DFT results

With r²SCAN, we obtain for Ti8Mn2Co5Rh (space group I4/mmm) (remark: doubtful; another spin order may be lower) a net magnetic moment of 4.03 μB/formula unit.

With r²SCAN, we obtain for RbNaBr2 (space group R-3m) a net magnetic moment of 0.00 μB per formula unit.

With r²SCAN, we obtain for Co₂In₂Si₃ (space group P6₃/mmc) a magnetic moment per formula unit of 0.00 μB.

Calculations on La₄MnFeO₈ (space group Cmmm) with r²SCAN (remark: another spin order may be lower) yield a total spin moment per formula unit of 0.95 μB.

Calculations on TiW₂Al (space group Fm-3m) with GGA-PBEsol yield a total spin moment per formula unit of 0.00 μB.

With GGA-PBEsol, we obtain for La₃Rh₄Ge₄ (space group Immm) a magnetic moment of 0.00 μB per formula unit.

With r²SCAN, we obtain for Rh₂B (space group Pnnm) a total magnetic moment per formula unit of 0.00 μ_B.

Calculations on V₁₀Ge₃Si₃ (space group Fmm2) with r²SCAN+rVV10 yield a magnetic moment of 0.00 μB per formula unit.

Calculations on Mn₃GaV₂O₈ (space group P1) with r²SCAN yield a net magnetic moment of 4.00 μB per formula unit.

Calculations on NaUO₃ (space group R3c) with r²SCAN+U yield a magnetic moment of 0.00 μB/formula unit.

Calculations on Cu₂AgSnP₇ (space group P-1) with HSE yield a magnetic moment per formula unit of 0.00 μB.

With GGA-PBEsol, we obtain for Na₂AuSn₃ (space group P6₃/mmc) a total magnetic moment of 0.00 μB/formula unit.

Calculations on CaIn2SnO6 (space group R3) with HSE yield a net moment per formula unit of 0.00 μB.

With r²SCAN+rVV10, we obtain for ZrGeTe4 (space group Cmc21) a magnetic moment per formula unit of 0.00 μB.

With r²SCAN, we obtain for IrSi2 (space group Fm-3m) a magnetic moment of 0.00 μB per formula unit.

Calculations on BaV₃S₆I₂ (space group P321) with r²SCAN+rVV10 (remark: the magnetic order is undecided) yield a net magnetic moment of 3.0 μB per formula unit.

With r²SCAN+rVV10, we obtain for NaNi₃GeS₂ (space group R-3m) (remark: the magnetic order is undecided) a net magnetic moment of 0.00 μB per formula unit.

Calculations on rock-salt EuSe with vdW-DF-cx yield a total magnetic moment of 7.0 μB/formula unit.

With r²SCANh, we obtain for K₂Cd(TeO₃)₂ (space group R-3m) a total spin moment of 0.00 μB per formula unit.

With HSE06+D3, we obtain for wurtzite AlAs (space group P6₃mc) a magnetic moment of 0.00 μB/formula unit.

With r²SCAN, we obtain for KTaO3 (space group R-3) a total magnetic moment per formula unit of 0.00 μ_B.

With r²SCAN, we obtain for Pd₆Si (space group Cmcm) a total magnetic moment per formula unit of 0.00 μB.

Calculations on SrZnAsF (space group P4/nmm) with r²SCAN yield a total magnetic moment of 0.00 μB/formula unit.

Calculations on PdV₂O₆ (space group C2/c) with r²SCAN yield a total magnetic moment per formula unit of 0.00 μ_B.

Calculations on BaCo(PO₄)₂ (space group R-3) with r²SCAN+U yield a total magnetic moment of 0.00 μB/formula unit.

Calculations on BaMoAgP3 (space group C2221) with r²SCAN yield a total spin moment per formula unit of 0.00 μB.

Calculations on CdMn₄O₅ (space group I-4) with PBE+U yield a net magnetic moment of 0.00 μB per formula unit.

Calculations on MnCr₂GeS₆ (space group R3) with r²SCAN yield a magnetic moment per formula unit of 1.0 μB.

With GGA-PBEsol, we obtain for AgKMnTe₂ (space group I-4m2) a net magnetic moment of 0.00 μB per formula unit.

Calculations on EuHfO₂Cl₂ (space group P4mm) with GGA-PBEsol (remark: another spin order may be lower) yield a net moment of 6.89 μB/formula unit.

Calculations on Mn₄Rh₄CoIr₃Si₄ (space group P-43m) with r²SCAN (remark: another spin order may be lower) yield a magnetic moment of 20.01 μB per formula unit.

With r²SCAN, we obtain for LaScSb (space group I4/mmm) a net magnetic moment of 1.81 μB/formula unit.